Computed values

cubic Hf4CN3 in #221 by r2SCAN meta-GGA (remark: doubtful: it includes the strain energy of another functional's geometry) -> enthalpy of mixing ΔH_mix from the Fm-3m end members HfC and HfN -46.07 meV atom⁻¹